hexagonal NbSi₂ by PET-OMat-S (machine-learned potential) => volume of the conventional unit cell 133.2 Å³, number of atoms in the cell 9
LuAlO3 (space group I4/mcm) by PBE => volume of the conventional unit cell 202.6 Å³, number of atoms in the cell 20, volume per atom 10.13 Å³
hcp Pd by PET-OMat-S (machine-learned potential) => volume of the conventional unit cell 30.77 Å³, number of atoms in the cell 2
ZrSiO₄ (space group P6₃mc, no. 186) by rigid-ion Morse (force field) => volume of the conventional unit cell (12 atoms) 292.5 Å³